DFT results

[HSE06] Mo4N3 (Cmmm): volume of the unit cell = 149.2 Å³, number of formula units Z = 2
[r²SCAN] tetragonal AgYSe₂ (P-42₁m, No. 113): volume of the unit cell (8 atoms) = 196.8 Å³
[GGA-PBE] hexagonal SnTi₅S₄ (P-6m2, No. 187): volume of the unit cell (10 atoms) = 159.3 Å³
[r2SCAN+U+rVV10] α-MoCl₃ (C2/m, No. 12): volume of the unit cell = 389.9 Å³, number of atoms in the cell = 16